DFT results

[DFT (r2SCAN)] Sc4GeTe2S (P2/m): elastic constant C44 = 62.1 GPa, elastic constant C55 = 60.9 GPa, elastic constant C66 = 52.4 GPa, elastic constant C15 = -16.0 GPa, elastic constant C25 = 16.6 GPa, elastic constant C35 = 0.5 GPa
[DFT (r2SCAN)] SrMg2P2O8 (P-3): enthalpy of formation = -2.99 eV/atom
[DFT (r2SCAN)] orthorhombic Pt₅Au intermetallic (Cmmm): density of electronic states g(E) within roughly 0.2 eV on either side of the Fermi level = 1.278 states/eV per atom
[r2SCAN+rVV10 and PBEsol+U] tetragonal zinc manganese telluride ZnMnTe₂ (P4̄m2): wavenumber of the most intense infrared band = 195 cm⁻¹, intensity of the strongest IR band = 171 km/mol, summed IR intensity ΣI_IR = 523 km/mol, highest longitudinal-optic (LO) polar mode frequency = 220 cm⁻¹
[DFT (r2SCAN)] orthorhombic CaP₆N₁₂H₄ (Cmce): cv at 298 K = 0.721 J/g·K
[DFT (r2SCAN)] cubic niobium copper telluride Nb₄CuTe₈ (F4̄3m), using the V₄CuTe₈ cell parameters: density of electronic states g(E) within roughly 0.4 eV on either side of the Fermi level = 0.760 states/eV per atom, GH = 26.39 GPa, Hill Young's modulus EH = 71.08 GPa, C11 = 109.7 GPa, C12 = 60.94 GPa, C44 = 27.82 GPa
[r2SCAN+rVV10] triclinic thallium protactinium chloride TlPa₂Cl₈ (P1̄): per-atom electron population of the occupied Tl(6s) states = 2.0, EF-referenced center of mass of the occupied Tl 6s partial DOS = -5.84 eV, per-atom electron population of the occupied Tl(6p) states = 0.6, per-atom electron population of the occupied Pa(6d) states = 1.6, per-atom electron population of the occupied Pa(5f) states = 1.9, EF-referenced center of mass of the occupied Pa 5f partial DOS = -1.21 eV
[DFT (r2SCAN)] Y2ScZr3N6 (C2/m): luminous transmittance of a 10 nm thick film = 90 %, energy width ΔE of the hyperbolic window = 0.00 eV, mean interband ε″ (800–2500 nm) = 3.6
[DFT (r2SCAN)] Ti3Ga on AlN(000-1): interface energy = 1.52 J/m2
[DFT (r2SCAN)] cubic titanium manganese rhodium silicide TiMnRhSi (F4̄3m): elastic constant C11 = 434 GPa, elastic constant C12 = 143 GPa, elastic constant C44 = 126 GPa
[DFT (r2SCAN)] orthorhombic TiTa₃Co₂ intermetallic (Fmm2): unscreened plasma energy of the conduction electrons = 2.83 eV, lowest principal unscreened plasma frequency = 2.76 eV, first (lowest) plasmon energy = 19.87 eV, LSPR quality factor −ε′/ε″ (λ = 633 nm) = 0.07, percentage of solar radiation absorbed by an opaque slab = 37 %, luminous transmittance of a 10 nm thick film = 17 %
[r2SCAN+rVV10] Fm-3m BaO(100) on Fd-3m Ge(100), fit 3: work of interfacial separation = 0.727 J/m2, d_min (film–substrate) = 1.82 Å, potential step due to the interface dipole = -2.09 eV